At the DFT (r2SCAN) level, V2NiSi2 (space group C2/m, No. 12) shows a resistivity–mean free path product along the worst axis of 92.6 ×10⁻¹⁶ Ω m². At the DFT (r2SCAN) level, μ-W6Fe7 shows a resistivity–mean free path product along the worst axis of 21.7 ×10⁻¹⁶ Ω m². At the DFT (r2SCAN) level, ScAg2Au (space group Pmmn, No. 59) shows a resistivity–mean free path product along the worst axis of 24.3 ×10⁻¹⁶ Ω m². At the DFT (r2SCAN) level, PdPtAuSn (space group I-4m2, No. 119) shows a resistivity–mean free path product along the worst axis of 11.5 ×10⁻¹⁶ Ω m². According to DFT (r2SCAN), Ir2ZnSi (space group P4/mmm, No. 123) has a resistivity–mean free path product along the worst axis of 14.5 ×10⁻¹⁶ Ω m². At the DFT (r2SCAN) level, V3Mn4Co (space group P4/mmm) shows a resistivity–mean free path product along the worst axis of 19.3 ×10⁻¹⁶ Ω m² and a current spin polarization of -8 %. At the DFT (r2SCAN) level, NiPS (space group Pca21) shows a resistivity–mean free path product along the worst axis of 60.8 ×10⁻¹⁶ Ω m². According to DFT (r2SCAN), FePd2 (space group I4/mmm, No. 139) has a resistivity–mean free path product along the worst axis of 14.2 ×10⁻¹⁶ Ω m² and a current spin polarization of 29 %. At the DFT (r2SCAN) level, Ru4PdGa5 (space group P4/mmm, No. 123) shows a resistivity–mean free path product along the worst axis of 21.9 ×10⁻¹⁶ Ω m² and a current spin polarization of -1 %. According to DFT (r2SCAN), Cu2GaSe3 (space group Imm2) has a resistivity–mean free path product along the worst axis of 30.7 ×10⁻¹⁶ Ω m². At the DFT (r2SCAN) level, Sc8Ni2Zn (space group C2/m, No. 12) shows a resistivity–mean free path product along the worst axis of 74.3 ×10⁻¹⁶ Ω m². According to DFT (r2SCAN), La3IrGe3 (space group C2/m, No. 12) has a resistivity–mean free path product along the worst axis of 47.1 ×10⁻¹⁶ Ω m² and a current spin polarization of 18 %. At the DFT (r2SCAN) level, La3Rh9B2As (space group P-3m1, No. 164) shows a resistivity–mean free path product along the worst axis of 30.5 ×10⁻¹⁶ Ω m². At the DFT (r2SCAN) level, La2PdZn3 (space group Pmm2, No. 25) shows a resistivity–mean free path product along the worst axis of 24.2 ×10⁻¹⁶ Ω m². At the DFT (r2SCAN) level, Sr2Ag3InSn4 (space group P-4m2, No. 115) shows a resistivity–mean free path product along the worst axis of 114 ×10⁻¹⁶ Ω m². According to r2SCAN+rVV10, La6SnGe2Te3 (space group C2/m) has a resistivity–mean free path product along the worst axis of 196 ×10⁻¹⁶ Ω m². According to DFT (r2SCAN), La2Au4GeBi (space group P-3m1, No. 164) has a resistivity–mean free path product along the worst axis of 36.9 ×10⁻¹⁶ Ω m². At the DFT (r2SCAN) level, CaY2Pd (space group P4/mmm) shows a resistivity–mean free path product along the worst axis of 16.7 ×10⁻¹⁶ Ω m². According to DFT (r2SCAN), Ca2Pd2Cu (space group Fdd2, No. 43) has a resistivity–mean free path product along the worst axis of 29.6 ×10⁻¹⁶ Ω m². According to DFT (r2SCAN), WRe3Be8 (space group P3m1, No. 156) has a resistivity–mean free path product along the worst axis of 14.8 ×10⁻¹⁶ Ω m². At the DFT (r2SCAN) level, SrRhPdSb2 (space group P4/nmm, No. 129) shows a resistivity–mean free path product along the worst axis of 191 ×10⁻¹⁶ Ω m². At the DFT (r2SCAN) level, Sc5MoRu6 (space group Immm) shows a resistivity–mean free path product along the worst axis of 13.5 ×10⁻¹⁶ Ω m². At the DFT (r2SCAN) level, Nb2Ni12P7 (space group P-6, No. 174) shows a resistivity–mean free path product along the worst axis of 35.6 ×10⁻¹⁶ Ω m². According to r2SCAN+rVV10, BaCuSb (space group P-6m2) has a resistivity–mean free path product along the worst axis of 926 ×10⁻¹⁶ Ω m².